First-principles data

compound, space group, method, mean current spin polarization ⟨P⟩ (e-ph scattering only) [%], highest spin polarisation of the phonon-limited conductivity along any direction [%], magnitude of the average transport spin polarization (electron–phonon scattering only) [%], "e-ph-limited resistivity at 300 K, minimised over current direction [μΩ cm]"
MnFe6Co2, C2/m, PBEsol, -2, 15, 2, 16.48
CoPt8, I4/mmm, PBEsol, 41, 42, 41, 9.37